Calculated properties

DFT-HSE06 run on K2LaUTe4 (space group P2/m, no. 10) finished: theoretical E_g = 1.22 eV